Crystal	Theory	Remark	Density of states at the Fermi level [per eV per atom]	γ_bare [×10⁻⁴ k_B/K per atom]
amorphous Al28Si21Zr51	r2SCAN	a learned potential made the glass	0.59	1.7